First-principles data

| formula | space group | measured | method | result |
|---|---|---|---|---|
| La4Y2OsPb2 | Immm | - | DFT-r2SCAN | mass density 7.82 g/cm3; energy above the lowest-energy combination of other phases 93 meV per atom; cohesive energy (E_coh) 4.64 eV per atom; DOS at the Fermi level 0.77 per eV per atom |
| Ce1 Cu2 Li2 Si2 | R-3m, #166 | - | r2SCAN+rVV10 | mass density 4.94 g/cm3; energy above the lowest-energy combination of other phases 25 meV per atom; cohesive energy (E_coh) 4.05 eV per atom; DOS at the Fermi level 0.54 per eV per atom |
| Rb2C2 | P-62m | - | DFT-r2SCAN | mass density 2.95 g/cm3; energy above the lowest-energy combination of other phases 227 meV per atom; cohesive energy (E_coh) 3.99 eV per atom |
| Cu2 Li2 Na1 P2 | P6_3mc, #186 | - | DFT-r2SCAN | mass density 3.39 g/cm3; energy above the lowest-energy combination of other phases 30 meV per atom; cohesive energy (E_coh) 3.20 eV per atom; DOS at the Fermi level 0.15 per eV per atom |
| Tc2FeSi | Fm-3m | - | DFT-r2SCAN | mass density 9.05 g/cm3; energy above the lowest-energy combination of other phases -5 meV per atom; cohesive energy (E_coh) 5.79 eV per atom; DOS at the Fermi level 0.63 per eV per atom |
| In1 Li2 Rh1 | F-43m, #216 | - | DFT-r2SCAN | mass density 6.26 g/cm3; energy above the lowest-energy combination of other phases -28 meV per atom; cohesive energy (E_coh) 3.16 eV per atom; DOS at the Fermi level 0.33 per eV per atom |
| RbKI2 | Fm-3m | - | r2SCAN+rVV10 | mass density 3.93 g/cm3; energy above the lowest-energy combination of other phases 25 meV per atom; cohesive energy (E_coh) 2.84 eV per atom |
| K1 Mn1 O2 | C2/m, #12 | - | r2SCAN+U+rVV10 | mass density 3.99 g/cm3; energy above the lowest-energy combination of other phases 6 meV per atom |
| YPtSn | Pnma | - | DFT-r2SCAN | mass density 10.21 g/cm3; energy above the lowest-energy combination of other phases 12 meV per atom; cohesive energy (E_coh) 5.52 eV per atom; DOS at the Fermi level 0.42 per eV per atom |
| K8GdBi | P4/nmm | - | DFT-r2SCAN | mass density 1.71 g/cm3; energy above the lowest-energy combination of other phases 38 meV per atom; cohesive energy (E_coh) 1.50 eV per atom; DOS at the Fermi level 0.56 per eV per atom |
| K1 S2 Sb1 | C2/c, #15 | density 3.26 g/cm³ (monoclinic, X-ray density) | DFT-PBE | mass density 2.99 g/cm3; energy above the lowest-energy combination of other phases -38 meV per atom; cohesive energy (E_coh) 3.18 eV per atom |
| CuNbCl3F3 | R3 | - | r2SCAN+D4 | mass density 3.06 g/cm3 |